Simulation summary

compound & symmetry & case & method & remark & result \\
\hline
InAl$_{7}$N$_{8}$ & Cm, No. 8 & - & r2SCAN & - & per-atom electron population of the occupied In(5s) states 0.7; normalized first moment of the occupied In 5s projected density of states about the VBM -5.75 eV; per-atom electron population of the occupied In(5p) states 0.9; normalized first moment of the occupied In 5p projected density of states about the VBM -2.49 eV; per-atom electron population of the occupied Al(3p) states 0.8; normalized first moment of the occupied Al 3p projected density of states about the VBM -3.03 eV \\
triclinic DyPSe4 & P-1, triclinic & - & r2SCAN+rVV10 & - & minimum P–Se interatomic distance 2.16 Å; minimum Dy–Se interatomic distance 2.83 Å \\
Ca$_{2}$Sn$_{3}$O$_{8}$ & C2/m, No. 12 & - & HSE06 & - & electron Fermi-surface complexity factor calculated with the HSE06 hybrid functional 1; m$_{e}$* (HSE06, lightest direction) 0.33 m_e; largest principal electron effective mass (HSE06) 0.45 m_e; assured N$_{v}$*K* for electrons (HSE06) 1; assured DOS mass m$_{d}$* for electrons from HSE06 0.38 m_e; min[E$_{CB2}$(k) − E$_{CB1}$(k)] for k near the CBM (HSE06, up to 5 eV) 3.46 eV \\
NbW$_{2}$Cr & F$\bar{4}$3m, No. 216 & - & r2SCAN & - & per-atom electron population of the occupied Nb(4d) states 4.3; E$_{F}$-referenced center of mass of the occupied Nb 4d partial DOS -2.50 eV; per-atom electron population of the occupied W(5d) states 4.9; E$_{F}$-referenced center of mass of the occupied W 5d partial DOS -2.60 eV; per-atom electron population of the occupied Cr(3d) states 5.1; E$_{F}$-referenced center of mass of the occupied Cr 3d partial DOS -1.68 eV \\
Cd$_{3}$Zn$_{2}$STe$_{4}$ & Imm2, No. 44 & - & PBEsol & - & atomic volume 29.6 Å³ per atom \\
TlInS$_{2}$ & I4cm, No. 108 & - & r2SCAN & - & formation energy from the elements -0.68 eV/atom \\
MgMnP$_{2}$O$_{7}$ & P2$_{1}$/c, No. 14 & - & r2SCAN+U shifted to the HSE06 gap & - & lowest photon energy with direct absorption coefficient α$_{dir}$ ≥ 1 μm⁻¹ 6.33 eV; calculated excess of the optical onset over the energy gap 0.77 eV; lowest photon energy with direct absorption coefficient α$_{dir}$ ≥ 10 μm⁻¹ 8.01 eV; direct absorption coefficient at 589 nm 0.00 per μm; ideal PCE at 0.5 μm absorber thickness (direct transitions only) 0.0 % \\
Au$_{2}$InSb & Amm2, No. 38 & - & r2SCAN & - & width of the hyperbolic region 0.00 eV; interband ε$_{2}$ averaged over 800–2500 nm 59 \\
Ag2In2TeSe3 & C2 & self-trapped hole & r2SCAN+rVV10 & no self-trapped carrier was found & energy gain of the trapped state over the delocalized state 0.00 eV \\
YZr$_{2}$Rh$_{3}$ & P4/mmm, No. 123 & - & r2SCAN & - & per-atom electron population of the occupied Y(4d) states 2.0; E$_{F}$-referenced center of mass of the occupied Y 4d partial DOS -2.47 eV; per-atom electron population of the occupied Zr(4d) states 2.9; E$_{F}$-referenced center of mass of the occupied Zr 4d partial DOS -3.17 eV; per-atom electron population of the occupied Rh(4d) states 8.3; E$_{F}$-referenced center of mass of the occupied Rh 4d partial DOS -3.05 eV \\
FeMo$_{3}$S$_{4}$ & P$\bar{1}$, No. 2 & - & r2SCAN & - & shear modulus μ 46.4 GPa; Young modulus 120 GPa; Poisson ratio 0.29; volumetric mass density 5.77 g cm⁻³; bulk modulus (K) 85.5 GPa; universal anisotropy 2.6 \\
Sr$_{2}$IrCu$_{3}$Sn$_{4}$ & P$\bar{4}$m2, No. 115 & - & r2SCAN & - & R at λ = 450 nm 44 %; R at λ = 550 nm 49 %; R at λ = 633 nm 63 %; R at λ = 650 nm 65 % \\
film of tetragonal HfO$_{2}$(001) on orthorhombic BaTiO$_{3}$(100) & - & - & r2SCAN+rVV10 with HSE06 band edges & - & valence band lineup (film measured from the substrate) -0.832 eV; conduction band lineup (film measured from the substrate) 1.96 eV \\
film of cubic GaAs(100) on rock-salt NiO(100) & - & - & r2SCAN+rVV10 with HSE06 band edges & - & valence band lineup (film measured from the substrate) 1.84 eV; conduction band lineup (film measured from the substrate) -1.48 eV \\
WC-type VN & P-6m2 & - & r2SCAN & - & average atomic basin volume of vanadium from Bader analysis 7.8 Å^3; average atomic basin volume of nitrogen from Bader analysis 9.1 Å^3 \\
Fe$_{2}$Pd$_{6}$B & Fm$\bar{3}$m, No. 225 & - & r2SCAN & - & shear modulus μ 57.3 GPa; Young modulus 155 GPa; Poisson ratio 0.35; volumetric mass density 10.1 g cm⁻³; bulk modulus (K) 178 GPa; universal anisotropy 0.02 \\